| Crystal | Space group | Functional | Result |
|---|---|---|---|
| Li2MgVO4 | P2/m | r2SCAN+U shifted to the HSE06 gap | refractive index at long wavelengths 1.99; electronic permittivity 3.97; refractive index at 589 nm 2.05; birefringence at long wavelengths 0.267; birefringence at 589 nm 0.302; Abbe number 25 |
| AgBi5Nb4O18 | Cm | r2SCAN shifted to the HSE06 gap + SOC | refractive index at long wavelengths 2.34; electronic permittivity 5.50; refractive index at 589 nm 2.43; birefringence at long wavelengths 0.040; birefringence at 589 nm 0.043; Abbe number 21 |
| LaCuSnSe3 | Cmcm | r2SCAN+rVV10 shifted to the HSE06 gap | refractive index at long wavelengths 3.18; electronic permittivity 10.1; refractive index at 589 nm 3.87; birefringence at long wavelengths 0.311; birefringence at 589 nm 0.551; onset of direct absorption at 1 per μm 1.99 eV |